| Formula | Symmetry | Theory | Real part of the relative permittivity at 633 nm | Imaginary part of the dielectric function at 633 nm |
|---|---|---|---|---|
| intermetallic CaLa₄Ag₅ | P4/mmm | r²SCAN | -3.7 | 11 |
| intermetallic Mg₃Pt₁₂Cu | P4/mmm | r²SCAN | -14 | 22 |